Bi_Ta in orthorhombic calcium bismuth tantalate (in the growth limit that most favours this defect) was studied in r²SCAN with HSE06 band edges, where its midgap formation energy equals 0.97 eV.

Within r²SCAN and r²SCAN+rVV10, SnP₂Se₃S₃ in R3 is found to have a static k value of 11.2.

Pt₂VS₆ in P-1 was studied in DFT-HSE06, where its calculated minimum vertical gap between the valence and conduction bands equals 0.98 eV and its calculated energy gap including spin-orbit interaction equals 0.92 eV.

DyTiSbO₆ in P312 was studied in r²SCAN0, where its volume per atom equals 12.2 Å^3/atom.

Within DFT-r2SCAN, Sr₂Rh₃PtSn₄ in P-4m2 is found to have an average volume of strontium atoms by Bader partitioning of 18.9 Å3, an average volume of rhodium atoms by Bader partitioning of 24.1 Å3, an average volume of platinum atoms by Bader partitioning of 25.7 Å3 and an average volume of tin atoms by Bader partitioning of 22.3 Å3.

Within DFT-r2SCAN, Ti2FeCoIr2In2 in P-4m2 is found to have a principal EFG component Vzz at the Co site of 0.54 ×10²¹ V/m², a size of the Co NMR quadrupolar coupling CQ of 5.43 MHz, a frequency of the uppermost Co NQR line of 1.16 MHz, a principal EFG component Vzz at the In site of 1.13 ×10²¹ V/m² and an EFG asymmetry parameter η at the In site of 0.49.

V₅Ru in Cmmm ((100) in-plane biaxial strain of -1.5%) was studied in PET-OMAD-S (machine-learned potential), where its strain energy equals 5.007 meV per atom and its average in-plane stress (σxx + σyy)/2 (tensile > 0) equals -4.284 GPa.

Cr₃NbHf₂N₆ in P3m1 (at p = 2.5 GPa) was studied in HSEsol, where its max. atomic spin moment ms equals 2.683 Bohr magnetons.

Within DFT-r2SCAN, Sr₄In₅Ge₂ in P2/m is found to have a formation energy from the elements of -0.52 eV per atom.

Within DFT-r2SCAN, TaNb₅Ir₂ in P-4m2 is found to have an unscreened free-electron (Drude) plasma energy of 4.05 eV, a position of the lowest plasmon resonance of 16.12 eV, a −Re(ε)/Im(ε) at a wavelength of 633 nm of 0.09, an absorptance averaged over the solar spectrum in the opaque limit of 34 %, a fraction of daylight transmitted by a 10-nm-thick film of 11 % and a width of the hyperbolic frequency range of 0.00 eV.

Y₃C₂ in P-3m1 was studied in r²SCAN+rVV10, where its crystal binding energy relative to isolated atoms equals 6.12 eV per atom and its calculated density equals 4.60 g/cm^3.

Within DFT-r2SCAN, Sc2GaSi in P21/m is found to have a Bader partial charge averaged over Sc sites of 1.49 e, a Bader partial charge averaged over Ga sites of -1.31 e and a Bader partial charge averaged over Si sites of -1.67 e.

non-crystalline Al₂O₃-Ta₂O₅ (35 mol% Ta₂O₅, balance Al₂O₃) was studied in r²SCAN+rVV10 (remark: a learned potential made the glass), where its electronic dielectric constant equals 3.33 and its zero-frequency dielectric constant equals 10.7.

Within HSE06 + spin-orbit coupling, In0.5625Al0.1875Ga0.25As/GaAs0.5Sb0.5 on InP(001) is found to have an Ec(GaAs₀.₅Sb₀.₅) - Ec(In₀.₅₆₂₅Al₀.₁₈₇₅Ga₀.₂₅As) of 0.320 eV, an Ev(In₀.₅₆₂₅Al₀.₁₈₇₅Ga₀.₂₅As) - Ev(GaAs₀.₅Sb₀.₅) of -0.461 eV, a calculated band gap of In₀.₅₆₂₅Al₀.₁₈₇₅Ga₀.₂₅As of 0.882 eV and a calculated band gap of GaAs₀.₅Sb₀.₅ of 0.741 eV.

non-crystalline B₂O₃-doped SiO₂ (23.5 mol% B₂O₃) was studied in r²SCAN+rVV10 (remark: a learned potential made the glass), where its specific heat capacity in the harmonic approximation at 100 K equals 0.289 J g⁻¹ K⁻¹, its specific heat capacity in the harmonic approximation at 150 K equals 0.438 J g⁻¹ K⁻¹, its specific heat capacity in the harmonic approximation at 200 K equals 0.567 J g⁻¹ K⁻¹, its specific heat capacity in the harmonic approximation at 250 K equals 0.679 J g⁻¹ K⁻¹, its specific heat capacity in the harmonic approximation at room temperature equals 0.777 J g⁻¹ K⁻¹ and its specific heat capacity in the harmonic approximation at 400 K equals 0.931 J g⁻¹ K⁻¹.

MgInSnBi in P4mm was studied in r²SCAN+rVV10, where its density of states at the Fermi energy including spin-orbit interaction equals 0.39 per eV per atom.

SrLaAgS3 in Pnma was studied in r²SCAN+rVV10, where its B0 equals 52 GPa.

Within DFT-r2SCAN, FeRh6Ir in Fm-3m is found to have a Fe 3d PDOS per atom integrated over occupied states of 6.3, an occupied Fe 3d band centre relative to EF of -3.96 eV, a Rh 4d PDOS per atom integrated over occupied states of 8.2, an occupied Rh 4d band centre relative to EF of -3.06 eV, an Ir 5d PDOS per atom integrated over occupied states of 7.8 and an occupied Ir 5d band centre relative to EF of -3.63 eV.

Within PET-OMAD-S (machine-learned potential), In₂Al₂N₃Sb in Pmm2 (remark: without LO-TO splitting) is found to have an ω_max(Γ) of 708 cm⁻¹.

Within DFT-r2SCAN, CaMn₂Ge₂ in I4/mmm is found to have a shortest Ge–Ge distance of 2.53 Å, a shortest Mn–Ge distance of 2.53 Å and a shortest Ca–Ge distance of 3.22 Å.

Zn₆S₂Te₃Se in P1 was studied in DFT-r2SCAN, where its frequency of the lowest Γ-point optical mode (negative values denote imaginary frequencies) equals 52.28 cm⁻¹.

Ti₂Te₃Se in Pm was studied in r²SCAN+rVV10, where its G equals 20.3 GPa, its Young's modulus E equals 49.6 GPa, its ν equals 0.22, its calculated density equals 5.88 g/cm^3, its bulk modulus (K) equals 26.1 GPa and its universal elastic anisotropy index equals 1.8.

Within a learned potential, non-crystalline SiO₂-Al₂O₃-Y₂O₃ (28.1 mol% Al₂O₃ and 8.9 mol% Y₂O₃, balance SiO₂) is found to have a mass density (ρ) of 2.832 g/cm^3, a number density of 73.664 atoms/nm³ and a coordination number averaged over all cations of 4.428.

Within r²SCAN + spin-orbit coupling, BiCuP2Se6 in R-3 (remark: The undoped crystal's own electrons and holes change the coefficient by 10 μV/K or more up to 10¹⁸ per cm³ at 900 K, and the second set's often at heavier doping and lower temperature too. Those values hang on the gap, and on giving electrons and holes the same relaxation time. r2SCAN usually makes a gap too narrow) is found to have a σa/τ (undoped, 900 K) of 0.0071 ×10¹⁸ per Ω m s and a ratio of c-axis electrical conductivity to relaxation time at 900 K without doping of 0.0015 ×10¹⁸ per Ω m s.